DFT results

Crystal & Symmetry & System & Functional & Mean width of the phonons, as a share of their frequency, at 300 K by the Boltzmann equation in r2SCAN [%] \\
\hline
InAg2F6 & P321 & temperature: 300 & Boltzmann equation in r²SCAN & 10.90 \\
Ag2SrSiS4 & I222 & - & Boltzmann equation in r²SCAN & 11.40 \\
CdI2-type GeI2 & P-3m1 & - & Boltzmann equation in r²SCAN+rVV10 & 13.76 \\
Zn13Sb8As2 & C2 & temperature: 300 & Boltzmann equation in r²SCAN & 9.41 \\